crystal; symmetry; system; method; average lattice thermal conductivity at 300 K from the Boltzmann transport equation (machine-learned potential, mass of one element changed) [W/(m·K)]; κL along the highest-κL direction with one element's mass modified (BTE, MLIP, 300 K) [W/(m·K)]; lattice thermal conductivity along the least conductive direction at 300 K (BTE, machine-learned potential, atomic mass of one element changed) [W/(m·K)]; lattice thermal conductivity anisotropy ratio κ_max/κ_min at 300 K (BTE, machine-learned potential, one element's mass changed); average κL at 300 K without isotope scattering (MLIP, BTE, one element's mass altered) [W/(m·K)]; average fractional linewidth Γ/ω at T = 300 K from the ML-potential phonon BTE with a fictitious mass for one atomic species [%]
Na₃TeF; #221; temperature: 300, mass of: F, mass: 1.0; Boltzmann equation in PET-MAD, on a structure that the potential relaxed and DFT didn't, with F's mass set to 1; 3.21; 3.21; 3.21; 1.00; 3.24; 2.30